When N3Na in C2/m is calculated with PBEsol, the reciprocal of the direction-averaged inverse hole effective mass is 2.311 m₀.